Simulation summary

Ba4CuNb3O12 (Im-3m); r²SCAN; electric field gradient Vzz at Ba: -1.87 ×10²¹ V/m²; asymmetry parameter of the electric field gradient at Ba: 0.00; Ba quadrupolar coupling magnitude: 10.7 MHz; highest Ba NQR frequency: 5.34 MHz; electric field gradient Vzz at Cu: 0.00 ×10²¹ V/m²; electric field gradient Vzz at Nb: -23.5 ×10²¹ V/m²
tetragonal Cu2YbSr2O4Cl2 (I4/mmm, No. 139); r2SCAN+U; electric field gradient Vzz at Sr: 0.16 ×10²¹ V/m²; asymmetry parameter of the electric field gradient at Sr: 0.28; Sr quadrupolar coupling magnitude: 1.20 MHz; highest Sr NQR frequency: 0.199 MHz; electric field gradient Vzz at Cu: 3.55 ×10²¹ V/m²; asymmetry parameter of the electric field gradient at Cu: 0.04
rhombohedral ZnCu2Sr (R3m, No. 160); r²SCAN; electric field gradient Vzz at Sr: -6.27 ×10²¹ V/m²; asymmetry parameter of the electric field gradient at Sr: 0.00; Sr quadrupolar coupling magnitude: 46.2 MHz; highest Sr NQR frequency: 7.70 MHz; electric field gradient Vzz at Zn: 8.25 ×10²¹ V/m²; asymmetry parameter of the electric field gradient at Zn: 0.00
triclinic C14H20N2O3S (P-1, No. 2); r2SCAN+rVV10; electric field gradient Vzz at S: 6.46 ×10²¹ V/m²; asymmetry parameter of the electric field gradient at S: 0.17; S quadrupolar coupling magnitude: 10.8 MHz; highest S NQR frequency: 5.45 MHz
rhombohedral TaTi3Se8 (R-3m, No. 166); r2SCAN+rVV10; electric field gradient Vzz at Ti: -2.79 ×10²¹ V/m²; asymmetry parameter of the electric field gradient at Ti: 0.35; Ti quadrupolar coupling magnitude: 16.7 MHz; highest Ti NQR frequency: 3.53 MHz; electric field gradient Vzz at Ta: -13.5 ×10²¹ V/m²; asymmetry parameter of the electric field gradient at Ta: 0.00
CsTlTe (C2/m); r2SCAN+rVV10; electric field gradient Vzz at Te: -10.5 ×10²¹ V/m²; asymmetry parameter of the electric field gradient at Te: 0.10
tetragonal Ga2Ni2La (P4/nmm, No. 129); r²SCAN; electric field gradient Vzz at La: 1.48 ×10²¹ V/m²; asymmetry parameter of the electric field gradient at La: 0.00; La quadrupolar coupling magnitude: 7.37 MHz; highest La NQR frequency: 1.58 MHz
monoclinic Pd2Ni2Ti2HfAs4 (Pm, No. 6); r²SCAN; electric field gradient Vzz at Hf: -12.3 ×10²¹ V/m²; asymmetry parameter of the electric field gradient at Hf: 0.82; Hf quadrupolar coupling magnitude: 1000 MHz; highest Hf NQR frequency: 199 MHz
triclinic Bi2In3Mg4 (P-1, No. 2); r2SCAN+rVV10; electric field gradient Vzz at Bi: 17.0 ×10²¹ V/m²; asymmetry parameter of the electric field gradient at Bi: 0.38; Bi quadrupolar coupling magnitude: 173 MHz; highest Bi NQR frequency: 28.5 MHz
orthorhombic Zn3Ba4Si (Pmm2, No. 25); r²SCAN; electric field gradient Vzz at Si: -1.96 ×10²¹ V/m²; asymmetry parameter of the electric field gradient at Si: 0.72
tetragonal ordered InAs0.5P0.5 (P-4m2, No. 115); r2SCAN+rVV10; electric field gradient Vzz at In: -0.75 ×10²¹ V/m²; asymmetry parameter of the electric field gradient at In: 0.81; In quadrupolar coupling magnitude: 14.0 MHz; highest In NQR frequency: 2.21 MHz; electric field gradient Vzz at As: 1.33 ×10²¹ V/m²; asymmetry parameter of the electric field gradient at As: 0.00
hexagonal Ga2Cu2ZrHf (P-6m2, No. 187); r²SCAN; electric field gradient Vzz at Hf: -24.7 ×10²¹ V/m²; asymmetry parameter of the electric field gradient at Hf: 0.00; Hf quadrupolar coupling magnitude: 2012 MHz; highest Hf NQR frequency: 431 MHz; electric field gradient Vzz at Zr: -6.60 ×10²¹ V/m²; asymmetry parameter of the electric field gradient at Zr: 0.00
tetragonal TcRb2I5Br (I4mm, No. 107); r2SCAN+rVV10; electric field gradient Vzz at Rb: 0.32 ×10²¹ V/m²; asymmetry parameter of the electric field gradient at Rb: 0.45; Rb quadrupolar coupling magnitude: 1.03 MHz; highest Rb NQR frequency: 0.532 MHz; electric field gradient Vzz at Tc: -1.44 ×10²¹ V/m²; asymmetry parameter of the electric field gradient at Tc: 0.13
tetragonal PtTiCa (P4/nmm, No. 129); r²SCAN; electric field gradient Vzz at Ca: -1.01 ×10²¹ V/m²; asymmetry parameter of the electric field gradient at Ca: 0.00; Ca quadrupolar coupling magnitude: 0.996 MHz; highest Ca NQR frequency: 0.213 MHz; electric field gradient Vzz at Ti: 2.04 ×10²¹ V/m²; asymmetry parameter of the electric field gradient at Ti: 0.00
monoclinic Ga2InTl3I6 (C2/m, No. 12); r2SCAN+rVV10; electric field gradient Vzz at In: 1.30 ×10²¹ V/m²; asymmetry parameter of the electric field gradient at In: 0.21; In quadrupolar coupling magnitude: 24.3 MHz; highest In NQR frequency: 4.04 MHz; electric field gradient Vzz at Ga: -0.47 ×10²¹ V/m²; asymmetry parameter of the electric field gradient at Ga: 0.67
NiCu5Ga2 (P4/mmm); r²SCAN; electric field gradient Vzz at Ni: -4.60 ×10²¹ V/m²; asymmetry parameter of the electric field gradient at Ni: 0.00; Ni quadrupolar coupling magnitude: 18.0 MHz; highest Ni NQR frequency: 9.01 MHz
orthorhombic Cu3YSr2O7 (Pmmm, No. 47); r²SCAN; electric field gradient Vzz at Sr: 5.31 ×10²¹ V/m²; asymmetry parameter of the electric field gradient at Sr: 0.86; Sr quadrupolar coupling magnitude: 39.2 MHz; highest Sr NQR frequency: 6.12 MHz; electric field gradient Vzz at Y: -3.69 ×10²¹ V/m²; asymmetry parameter of the electric field gradient at Y: 0.27
Zr3Bi2Te (Cmcm); r²SCAN; electric field gradient Vzz at Bi: -29.5 ×10²¹ V/m²; asymmetry parameter of the electric field gradient at Bi: 0.81; Bi quadrupolar coupling magnitude: 301 MHz; highest Bi NQR frequency: 47.4 MHz; electric field gradient Vzz at Te: 4.53 ×10²¹ V/m²; asymmetry parameter of the electric field gradient at Te: 0.31
orthorhombic PbCd2Cs4Ge (Amm2, No. 38); r²SCAN; electric field gradient Vzz at Cd: -24.4 ×10²¹ V/m²; asymmetry parameter of the electric field gradient at Cd: 0.33; electric field gradient Vzz at Pb: -14.7 ×10²¹ V/m²; asymmetry parameter of the electric field gradient at Pb: 0.68; electric field gradient Vzz at Ge: 2.90 ×10²¹ V/m²; asymmetry parameter of the electric field gradient at Ge: 0.19
rhombohedral WAcN3 (R3c, No. 161); r²SCAN; electric field gradient Vzz at Ac: 2.27 ×10²¹ V/m²; asymmetry parameter of the electric field gradient at Ac: 0.00; electric field gradient Vzz at W: 15.2 ×10²¹ V/m²; asymmetry parameter of the electric field gradient at W: 0.00; electric field gradient Vzz at N: -1.13 ×10²¹ V/m²; asymmetry parameter of the electric field gradient at N: 0.55
hexagonal AlAgSc (P-62m, No. 189); r²SCAN; electric field gradient Vzz at Sc: 0.86 ×10²¹ V/m²; asymmetry parameter of the electric field gradient at Sc: 0.39; Sc quadrupolar coupling magnitude: 4.57 MHz; highest Sc NQR frequency: 0.963 MHz; electric field gradient Vzz at Al: 1.31 ×10²¹ V/m²; asymmetry parameter of the electric field gradient at Al: 0.92
monoclinic MoNbS4 (Pm, No. 6); r2SCAN+rVV10; electric field gradient Vzz at Nb: -6.64 ×10²¹ V/m²; asymmetry parameter of the electric field gradient at Nb: 0.13; Nb quadrupolar coupling magnitude: 51.4 MHz; highest Nb NQR frequency: 8.56 MHz; electric field gradient Vzz at Mo: -6.80 ×10²¹ V/m²; asymmetry parameter of the electric field gradient at Mo: 0.10
triclinic AuBaI6 (P-1, No. 2); r2SCAN+rVV10; electric field gradient Vzz at Ba: 3.07 ×10²¹ V/m²; asymmetry parameter of the electric field gradient at Ba: 0.93; Ba quadrupolar coupling magnitude: 17.5 MHz; highest Ba NQR frequency: 9.92 MHz
Mg6CrO8 (Fm-3m); r2SCAN+U; electric field gradient Vzz at Mg: 0.55 ×10²¹ V/m²; asymmetry parameter of the electric field gradient at Mg: 0.07; Mg quadrupolar coupling magnitude: 2.67 MHz; highest Mg NQR frequency: 0.800 MHz; electric field gradient Vzz at Cr: 10.9 ×10²¹ V/m²; asymmetry parameter of the electric field gradient at Cr: 0.00
rhombohedral CrAuS2 (R-3m, No. 166); r²SCAN; electric field gradient Vzz at Cr: 1.45 ×10²¹ V/m²; asymmetry parameter of the electric field gradient at Cr: 0.00; Cr quadrupolar coupling magnitude: 5.25 MHz; highest Cr NQR frequency: 2.62 MHz; electric field gradient Vzz at S: 5.72 ×10²¹ V/m²; asymmetry parameter of the electric field gradient at S: 0.00
rhombohedral ScYAsSe (R3m, No. 160); r²SCAN; electric field gradient Vzz at Y: -2.12 ×10²¹ V/m²; asymmetry parameter of the electric field gradient at Y: 0.00; electric field gradient Vzz at Sc: 0.15 ×10²¹ V/m²; asymmetry parameter of the electric field gradient at Sc: 0.00; Sc quadrupolar coupling magnitude: 0.782 MHz; highest Sc NQR frequency: 0.168 MHz
orthorhombic Co2O3F (Cmcm, No. 63); r2SCAN+U; electric field gradient Vzz at F: 13.2 ×10²¹ V/m²; asymmetry parameter of the electric field gradient at F: 0.65
FeIr2Cu (C2/m); r²SCAN; electric field gradient Vzz at Fe: -5.59 ×10²¹ V/m²; asymmetry parameter of the electric field gradient at Fe: 0.91; electric field gradient Vzz at Cu: -3.37 ×10²¹ V/m²; asymmetry parameter of the electric field gradient at Cu: 0.15; Cu quadrupolar coupling magnitude: 17.9 MHz; highest Cu NQR frequency: 9.00 MHz
cubic Hf2C (Fd-3m, No. 227); r²SCAN; electric field gradient Vzz at Hf: -4.70 ×10²¹ V/m²; asymmetry parameter of the electric field gradient at Hf: 0.00; Hf quadrupolar coupling magnitude: 383 MHz; highest Hf NQR frequency: 82.1 MHz; electric field gradient Vzz at C: -0.58 ×10²¹ V/m²; asymmetry parameter of the electric field gradient at C: 0.00
orthorhombic ZnCaOSe (Pnma, No. 62); r²SCAN; electric field gradient Vzz at Se: -9.25 ×10²¹ V/m²; asymmetry parameter of the electric field gradient at Se: 0.21
monoclinic ZnBa2As2 (P2_1/c, No. 14); r2SCAN+rVV10; electric field gradient Vzz at Zn: -15.5 ×10²¹ V/m²; asymmetry parameter of the electric field gradient at Zn: 0.14; Zn quadrupolar coupling magnitude: 45.7 MHz; highest Zn NQR frequency: 13.6 MHz
BaGa2As2 (P21/c); r2SCAN+rVV10; electric field gradient Vzz at Ba: -2.75 ×10²¹ V/m²; asymmetry parameter of the electric field gradient at Ba: 0.78; Ba quadrupolar coupling magnitude: 15.7 MHz; highest Ba NQR frequency: 8.61 MHz